crystal, symmetry, system, expt., theory, remark, formation energy [eV/atom]
hexagonal dinickel silicide, -, -, "Ni2Si (orthorhombic, Pnma): formation enthalpy = -34.1 kcal/mol (298 K)", r2SCAN meta-GGA, -, -0.5
MnAl, Pnma, no spin, MnAl (phase not stated): formation enthalpy = -0.225 eV/atom, r2SCAN meta-GGA, -, 0.1
KCaClBr2, Cmcm, -, -, SevenNet-0 (machine-learned potential), -, -2.2
Co5Al3, Cmmm, -, -, r2SCAN meta-GGA, -, -0.4
CsCdPdF6, Imma, -, -, r2SCAN meta-GGA, -, -2.2
Co2Ag3Cu3, Amm2, -, -, r2SCAN meta-GGA, doubtful: it includes the strain energy of another functional's geometry, 0.3
Sc3BO6, Cmc21, -, -, r2SCAN meta-GGA, -, -3.5
AlSi3C3N, Pmm2, -, -, HSE06 hybrid DFT, -, -0.5
Re5Si, Cmmm, -, -, r2SCAN meta-GGA, -, 0.1
Pd6InSn, Fm-3m, -, -, rev-vdW-DF2, doubtful: it includes the strain energy of another functional's geometry, -0.4
orthorhombic bismuth tantalate, -, -, -, optB88-vdW, -, -2.5
La0.5V0.5Pd3, Pm-3m, configurationally random alloy, -, r2SCAN meta-GGA, -, -0.5
orthorhombic germanium monosulfide, -, -, formation enthalpy = -69 kJ/mol (298 K), optB88-vdW, -, -0.4
Ru2CuAl6, C2/c, -, -, MACE-MPA-0 (machine-learned potential), -, -0.3
CeScSi3, Cmcm, -, -, r2SCAN meta-GGA, -, -0.7
K2LiGaBi2, Ibam, -, -, r²SCAN+rVV10, -, -0.5